Within DFT-HSE06, the Si_{Ga} defect in HgGa4Sb4Te (R3m) (site 3a at 0 0 0.4) is found to have a donor level (+1/0) above Ev of 0.57 eV and a donor ionization energy (+1/0) of 0.00 eV. Within r2SCAN with HSE06 band edges, the Dy_{Sr} defect in SrCuSbOSe2 (P21/m) (remark: 4f levels left out) is found to have a transition level (+1/−1) above Ev of 1.34 eV and a transition level (+1/−1) below Ec of 0.52 eV. The La_{i} defect in high-temperature La2WO6 was studied in r2SCAN with HSE06 band edges (remark: further charges may be stable), where its triple donor level (+3/+2) above Ev equals 3.25 eV and its triple donor level (+3/+2) below Ec equals 1.09 eV. The V_{Cl} defect in Cs2LiScCl6 (R-3m) (site 18h at 0.16 0.84 0.46) was studied in r2SCAN+rVV10 with HSE06 band edges, where its donor level (+1/0) above Ev equals 4.58 eV and its donor ionization energy (+1/0) equals 0.84 eV. Within r2SCAN with HSE06 band edges, O vacancy in CdZnO2 (Pna21) (site 4a at 0.06 0.61 0.36) (remark: further charges may be stable) is found to have a transition level (+2/0) above Ev of 1.22 eV and a transition level (+2/0) below Ec of 0.38 eV. A Zn_{Al}-Ca_{Al} pair in corundum (Al2O3) was studied in PBE0 (remark: the host may rearrange around Ca_Al–Zn_Al(+1)), where its donor level (+1/0) above Ev equals 1.26 eV. A H_{i}-H_{i} pair in tetragonal GeO2 was studied in DFT-r2SCAN (remark: at or just beyond a band edge in HSE06), where its transition level (+2/0) above Ev equals 3.03 eV. Within DFT-HSE06, the H_{i} defect in Rb2GeS3 (C2/m) is found to have a transition level (+1/−1) above Ev of 2.12 eV and a transition level (+1/−1) below Ec of 1.27 eV. Within r2SCAN with HSE06 band edges, Li on Sr's site in Sr2AlNbO6 (Fm-3m) is found to have an acceptor ionization energy (0/−1) of 0.43 eV and an acceptor level (0/−1) below Ec of 4.08 eV. The V_{S} defect in Cu2CdSiSeS3 (Cm) (site 2a at 0.89 0 0.74) was studied in DD-RSH-CAM, where its transition level (+2/0) above Ev equals 0.60 eV, its transition level (+2/0) below Ec equals 2.06 eV, its acceptor ionization energy (0/−1) equals 2.56 eV and its acceptor level (0/−1) below Ec equals 0.11 eV. Within r2SCAN with HSE06 band edges, C on As's site in Al5As3S3 (Pmm2) (site 1c at 0.5 0 0.26) is found to have an acceptor ionization energy (0/−1) of 0.08 eV and an acceptor level (0/−1) below Ec of 2.23 eV. Within DFT-HSE06, a Zn_{Ga}-Cu_{Ga} pair in zincblende GaAs is found to have an acceptor ionization energy (0/−1) of 0.15 eV, an acceptor level (0/−1) below Ec of 1.20 eV, a double acceptor level (−1/−2) above Ev of 0.36 eV, a double acceptor level (−1/−2) below Ec of 0.99 eV, a triple acceptor level (−2/−3) above Ev of 0.87 eV and a triple acceptor level (−2/−3) below Ec of 0.47 eV.